DFT results

Q: What does r2SCAN+rVV10 give for BaYbI4 (space group P2/m, no. 10)?
A: The E_hull is 74 meV atom⁻¹, the energy of cohesion is 3.56 eV/atom, the calculated density is 4.98 g/cc and the ΔHf (incl. SOC) is -1.809 eV/atom.

Task: estimate the r2SCAN+rVV10 result for bismuth diselenide (BiSe2) (space group C2/m, no. 12).
Answer: E_hull 40 meV atom⁻¹, energy of cohesion 2.98 eV/atom, calculated density 7.29 g/cc and ΔHf (incl. SOC) -0.241 eV/atom

Q: What does DFT-r2SCAN give for CrNpO4(OH)2 (space group P-1, no. 2)?
A: The E_hull is 98 meV atom⁻¹, the energy of cohesion is 5.02 eV/atom, the calculated density is 6.14 g/cc and the ΔHf (incl. SOC) is -2.093 eV/atom.

Q: What does r2SCAN+rVV10 give for Sb2TeI (space group R-3m, no. 166)?
A: The E_hull is 25 meV atom⁻¹, the energy of cohesion is 2.56 eV/atom, the calculated density is 5.76 g/cc and the ΔHf (incl. SOC) is -0.163 eV/atom.

Task: estimate the r2SCAN+rVV10 result for C8H9NOS (space group P-1, no. 2).
Answer: E_hull 189 meV atom⁻¹, energy of cohesion 4.80 eV/atom and calculated density 1.45 g/cc

Q: What does r2SCAN+U give for Mn(BF4)F (space group C2/c, no. 15)?
A: The E_hull is 15 meV atom⁻¹ and the calculated density is 2.91 g/cc.

Q: What does r2SCAN+rVV10 give for AgTeBr (space group P21/m, no. 11)?
A: The E_hull is 29 meV atom⁻¹, the energy of cohesion is 2.65 eV/atom, the calculated density is 6.07 g/cc and the ΔHf (incl. SOC) is -0.262 eV/atom.

Q: What does r2SCAN+U give for SrMnF6 (space group R-3)?
A: The E_hull is 30 meV atom⁻¹ and the calculated density is 3.67 g/cc.
In the lab, SrMnF6 (BaGeF6 type, R-3m) shows a density of 4.43 g/cm³ (powder, X-ray density).

Q: What does r2SCAN+rVV10 give for LiSrSb (space group Pnma, no. 62)?
A: The E_hull is 0.0 meV atom⁻¹, the energy of cohesion is 3.26 eV/atom, the calculated density is 4.41 g/cc and the ΔHf (incl. SOC) is -1.140 eV/atom.

Task: estimate the DFT-r2SCAN result for Hg4As2O7 (space group Pnma, no. 62).
Answer: E_hull 9 meV atom⁻¹, energy of cohesion 3.02 eV/atom, calculated density 7.83 g/cc and ΔHf (incl. SOC) -0.897 eV/atom

Task: estimate the DFT-r2SCAN result for ZnCrPa2O8 (space group C2/m, no. 12).
Answer: E_hull 151 meV atom⁻¹, energy of cohesion 6.29 eV/atom, calculated density 7.88 g/cc and ΔHf (incl. SOC) -2.941 eV/atom

Task: estimate the DFT-r2SCAN result for CeDyS3 (space group Pnma, no. 62) (remark: 4f levels left out).
Answer: E_hull 3 meV atom⁻¹, calculated density 5.79 g/cc and net magnetic moment excluding Dy 4f moments 1 μB per formula unit
As measured, it has a density of 5.98 g/cm³ (Gd2S3 type, X-ray density, X-ray diffraction).

Task: estimate the DFT-r2SCAN result for CuAuSe3S (space group P21/m, no. 11).
Answer: E_hull 39 meV atom⁻¹, energy of cohesion 3.08 eV/atom, calculated density 6.69 g/cc and ΔHf (incl. SOC) -0.106 eV/atom

Task: estimate the r2SCAN+U result for Sr2ZrVO6 (space group P-1, no. 2).
Answer: E_hull 21 meV atom⁻¹ and calculated density 5.41 g/cc

Task: estimate the DFT-r2SCAN result for TlC4O2F2 (space group P-1, no. 2).
Answer: E_hull 264 meV atom⁻¹, energy of cohesion 5.33 eV/atom, calculated density 4.40 g/cc and ΔHf (incl. SOC) -0.867 eV/atom

Task: estimate the r2SCAN+rVV10 result for KPrGeSe4 (space group P21, no. 4) (remark: 4f levels left out).
Answer: E_hull 0.0 meV atom⁻¹ and calculated density 4.62 g/cc

Q: What does r2SCAN+U give for CuFeAu2O6 (space group C2/c)?
A: The E_hull is 104 meV atom⁻¹, the calculated density is 8.74 g/cc and the ΔHf (incl. SOC) is -0.643 eV/atom.

Q: What does r2SCAN+U give for LiV2O5 (space group Cmc21, no. 36)?
A: The E_hull is 50 meV atom⁻¹ and the calculated density is 3.13 g/cc.

Task: estimate the r2SCAN+U result for Mg2VF6 (space group P42/mnm, no. 136).
Answer: E_hull 4 meV atom⁻¹ and calculated density 3.46 g/cc

Task: estimate the r2SCAN+U result for RbPuMo2O8 (space group P-3m1, no. 164).
Answer: E_hull 42 meV atom⁻¹ and calculated density 4.38 g/cc

Task: estimate the DFT-r2SCAN result for KAg2PS4 (space group I-42m, no. 121).
Answer: E_hull 0.0 meV atom⁻¹, energy of cohesion 3.32 eV/atom and calculated density 3.79 g/cc

Task: estimate the r2SCAN+rVV10 result for C32H22Cl2N2O4Pd (space group P-1, no. 2).
Answer: E_hull 209 meV atom⁻¹, energy of cohesion 5.34 eV/atom and calculated density 1.73 g/cc

Task: estimate the DFT-r2SCAN result for AgAl11O17 (space group Ama2, no. 40).
Answer: E_hull 43 meV atom⁻¹, energy of cohesion 6.24 eV/atom and calculated density 3.67 g/cc

Q: What does DFT-r2SCAN give for CsPa(PO4)2 (space group P-3, no. 147)?
A: The E_hull is 0.0 meV atom⁻¹, the energy of cohesion is 5.93 eV/atom, the calculated density is 4.12 g/cc and the ΔHf (incl. SOC) is -2.894 eV/atom.